Calculated properties

Interstitial H in BaSrCu2Se2F2 (P4mm) was studied in r²SCAN with HSE06 band edges, where its reorganisation energy λ for hole capture by a centre of charge -1 equals 0.33 eV, its average phonon energy ⟨ħω⟩ for hole trapping at a defect of charge -1 equals 58 meV and its lower bound to the Huang-Rhys S factor for hole capture at a centre in charge state -1 equals 5.8.